Computed values

Ba2PtO3 (space group Immm) | r²SCAN shifted to the HSE06 gap | calculated absorption onset relative to the band gap: 0.65 eV | photon energy at which the direct absorption coefficient reaches 10 μm⁻¹: 3.57 eV | direct optical absorption coefficient α at λ = 589 nm: 0.31 per μm | ideal solar cell efficiency for a 0.5 μm thick absorber with direct absorption only: 12.9 %
NaMgSnCl6 (space group P-31c) | r²SCAN+rVV10 shifted to the HSE06 gap | calculated absorption onset relative to the band gap: 2.57 eV | photon energy at which the direct absorption coefficient reaches 10 μm⁻¹: 4.21 eV | direct optical absorption coefficient α at λ = 589 nm: 0.00 per μm | ideal solar cell efficiency for a 0.5 μm thick absorber with direct absorption only: 0.3 %
Rb5CuAs2 (space group P6_3/mmc) | r²SCAN+rVV10 shifted to the HSE06 gap | calculated absorption onset relative to the band gap: 0.77 eV | photon energy at which the direct absorption coefficient reaches 10 μm⁻¹: 1.95 eV | direct optical absorption coefficient α at λ = 589 nm: 17 per μm | ideal solar cell efficiency for a 0.5 μm thick absorber with direct absorption only: 13.1 %
Na3Ca2RhO6 (space group C2/m) | r²SCAN shifted to the HSE06 gap | calculated absorption onset relative to the band gap: 0.04 eV | photon energy at which the direct absorption coefficient reaches 10 μm⁻¹: 1.81 eV | ideal solar cell efficiency for a 0.5 μm thick absorber with direct absorption only: 21.1 %
Sm3IrO7 (space group Pm) | r²SCAN shifted to the HSE06 gap (remark: 4f levels left out) | calculated absorption onset relative to the band gap: 0.04 eV | photon energy at which the direct absorption coefficient reaches 10 μm⁻¹: 2.41 eV | direct optical absorption coefficient α at λ = 589 nm: 6.5 per μm | ideal solar cell efficiency for a 0.5 μm thick absorber with direct absorption only: 29.4 %
YMnInS3 (space group Cmcm) | r²SCAN shifted to the HSE06 gap | calculated absorption onset relative to the band gap: 0.26 eV | photon energy at which the direct absorption coefficient reaches 10 μm⁻¹: 2.96 eV | direct optical absorption coefficient α at λ = 589 nm: 0.00 per μm | ideal solar cell efficiency for a 0.5 μm thick absorber with direct absorption only: 8.8 %
SnSeS (space group C2/m) | r²SCAN+rVV10 shifted to the HSE06 gap | calculated absorption onset relative to the band gap: 0.78 eV | photon energy at which the direct absorption coefficient reaches 10 μm⁻¹: 3.03 eV | direct optical absorption coefficient α at λ = 589 nm: 1.4 per μm | ideal solar cell efficiency for a 0.5 μm thick absorber with direct absorption only: 14.7 %
Rb2CeUN4 (space group P2/m) | r²SCAN shifted to the HSE06 gap | calculated absorption onset relative to the band gap: 0.59 eV | photon energy at which the direct absorption coefficient reaches 10 μm⁻¹: 3.31 eV | direct optical absorption coefficient α at λ = 589 nm: 0.00 per μm | ideal solar cell efficiency for a 0.5 μm thick absorber with direct absorption only: 3.1 %
BaBiAlSe4 (space group P2_1/m) | r²SCAN shifted to the HSE06 gap with spin–orbit coupling | calculated absorption onset relative to the band gap: 0.10 eV | photon energy at which the direct absorption coefficient reaches 10 μm⁻¹: 2.05 eV | direct optical absorption coefficient α at λ = 589 nm: 11 per μm | ideal solar cell efficiency for a 0.5 μm thick absorber with direct absorption only: 25.2 %
LiHoZrS4 (space group Imma) | r²SCAN shifted to the HSE06 gap (remark: 4f levels left out) | calculated absorption onset relative to the band gap: 0.24 eV | photon energy at which the direct absorption coefficient reaches 10 μm⁻¹: 2.99 eV | direct optical absorption coefficient α at λ = 589 nm: 0.39 per μm | ideal solar cell efficiency for a 0.5 μm thick absorber with direct absorption only: 16.6 %
CmMnAsO (space group P4/nmm) | r²SCAN shifted to the HSE06 gap | calculated absorption onset relative to the band gap: 0.11 eV | photon energy at which the direct absorption coefficient reaches 10 μm⁻¹: 2.42 eV | direct optical absorption coefficient α at λ = 589 nm: 6.8 per μm | ideal solar cell efficiency for a 0.5 μm thick absorber with direct absorption only: 28.0 %
Tb4N2Te3 (space group Pnna) | r²SCAN+rVV10 shifted to the HSE06 gap (remark: 4f levels left out) | calculated absorption onset relative to the band gap: 0.36 eV | photon energy at which the direct absorption coefficient reaches 10 μm⁻¹: 2.90 eV | direct optical absorption coefficient α at λ = 589 nm: 0.00 per μm | ideal solar cell efficiency for a 0.5 μm thick absorber with direct absorption only: 12.3 %
NaPdPtO4 (space group Imma) | r²SCAN shifted to the HSE06 gap | calculated absorption onset relative to the band gap: 0.24 eV | photon energy at which the direct absorption coefficient reaches 10 μm⁻¹: 2.33 eV | direct optical absorption coefficient α at λ = 589 nm: 0.00 per μm | ideal solar cell efficiency for a 0.5 μm thick absorber with direct absorption only: 14.8 %
ZrGeTe3 (space group Pnma) | r²SCAN+rVV10 shifted to the HSE06 gap | calculated absorption onset relative to the band gap: 0.03 eV | photon energy at which the direct absorption coefficient reaches 10 μm⁻¹: 1.05 eV | direct optical absorption coefficient α at λ = 589 nm: 32 per μm | ideal solar cell efficiency for a 0.5 μm thick absorber with direct absorption only: 9.8 %
NaOsO3 (space group Pnma) | r²SCAN shifted to the HSE06 gap | calculated absorption onset relative to the band gap: 0.29 eV | photon energy at which the direct absorption coefficient reaches 10 μm⁻¹: 2.09 eV | direct optical absorption coefficient α at λ = 589 nm: 12 per μm | ideal solar cell efficiency for a 0.5 μm thick absorber with direct absorption only: 21.4 %
inverse spinel NiIn2S4 (space group Imma) | r²SCAN shifted to the HSE06 gap | calculated absorption onset relative to the band gap: 0.24 eV | photon energy at which the direct absorption coefficient reaches 10 μm⁻¹: 2.52 eV | direct optical absorption coefficient α at λ = 589 nm: 0.38 per μm | ideal solar cell efficiency for a 0.5 μm thick absorber with direct absorption only: 17.3 %
Na2MoReO6 (space group P21/c) | r²SCAN+U shifted to the HSE06 gap | calculated absorption onset relative to the band gap: 0.16 eV | photon energy at which the direct absorption coefficient reaches 10 μm⁻¹: 0.69 eV | direct optical absorption coefficient α at λ = 589 nm: 30 per μm | ideal solar cell efficiency for a 0.5 μm thick absorber with direct absorption only: 12.7 %
C4H10Cl4NbS2 (space group P21) | r²SCAN+rVV10 shifted to the HSE06 gap | calculated absorption onset relative to the band gap: 0.01 eV | photon energy at which the direct absorption coefficient reaches 10 μm⁻¹: 4.16 eV | direct optical absorption coefficient α at λ = 589 nm: 0.11 per μm | ideal solar cell efficiency for a 0.5 μm thick absorber with direct absorption only: 6.6 %
ordered Bi2Te1.5Se1.5 (space group R3m) | r²SCAN+rVV10 shifted to the HSE06 gap | calculated absorption onset relative to the band gap: 0.26 eV | photon energy at which the direct absorption coefficient reaches 10 μm⁻¹: 1.58 eV | direct optical absorption coefficient α at λ = 589 nm: 38 per μm | ideal solar cell efficiency for a 0.5 μm thick absorber with direct absorption only: 16.9 %
Ba2NdPaAs4 (space group P2/m) | r²SCAN+rVV10 shifted to the HSE06 gap (remark: 4f levels left out) | calculated absorption onset relative to the band gap: 0.26 eV | photon energy at which the direct absorption coefficient reaches 10 μm⁻¹: 1.23 eV | direct optical absorption coefficient α at λ = 589 nm: 36 per μm | ideal solar cell efficiency for a 0.5 μm thick absorber with direct absorption only: 8.1 %
Li4FeHfO6 (space group C2) | r²SCAN+U shifted to the HSE06 gap | calculated absorption onset relative to the band gap: 0.30 eV | photon energy at which the direct absorption coefficient reaches 10 μm⁻¹: 1.94 eV | ideal solar cell efficiency for a 0.5 μm thick absorber with direct absorption only: 12.4 %
BiHgI (space group C2/m) | r²SCAN+rVV10 shifted to the HSE06 gap | calculated absorption onset relative to the band gap: 0.27 eV | photon energy at which the direct absorption coefficient reaches 10 μm⁻¹: 1.85 eV | direct optical absorption coefficient α at λ = 589 nm: 14 per μm | ideal solar cell efficiency for a 0.5 μm thick absorber with direct absorption only: 22.7 %
CsCu5Se3 (space group Pmma) | r²SCAN shifted to the HSE06 gap | calculated absorption onset relative to the band gap: 0.36 eV | photon energy at which the direct absorption coefficient reaches 10 μm⁻¹: 1.79 eV | direct optical absorption coefficient α at λ = 589 nm: 18 per μm | ideal solar cell efficiency for a 0.5 μm thick absorber with direct absorption only: 24.2 %
Ac2Ti2O5S2 (space group I4/mmm) | r²SCAN shifted to the HSE06 gap | calculated absorption onset relative to the band gap: 0.65 eV | photon energy at which the direct absorption coefficient reaches 10 μm⁻¹: 3.78 eV | direct optical absorption coefficient α at λ = 589 nm: 0.26 per μm | ideal solar cell efficiency for a 0.5 μm thick absorber with direct absorption only: 10.9 %